{"formula": "ScSn3", "sg": "Cmcm", "xc": "r2SCAN", "formation energy [eV per atom]": -0.33}
{"formula": "Ba5MgAg4", "sg": "P4/mmm", "xc": "r2SCAN", "remark": "metallic, and in good metals electrons carry most of the heat", "bulk over shear modulus": 1.98, "longitudinal sound speed [km/s]": 2.70, "transverse sound speed [km/s]": 1.48, "mean sound speed [km/s]": 1.65, "Debye temperature [K]": 150, "minimum lattice thermal conductivity [W/(m K)]": 0.29}
{"formula": "CaNiAl3", "sg": "I4mm", "xc": "r2SCAN", "interband ε2 (0.5 eV)": 55, "interband ε2 (0.75 eV)": 42, "interband ε2 (1 eV)": 35, "interband ε2 (1.25 eV)": 24, "interband ε2 (1.5 eV)": 17, "interband ε2 (2 eV)": 12}
{"formula": "SrCeN2", "sg": "R-3m", "case": "at 300 K", "xc": "r2SCAN", "cubic forces at classical thermal displacements percent of harmonic": 14, "four phonon percent of heat carrying phonons scattering": 8, "tunnelling percent of conductivity": 3}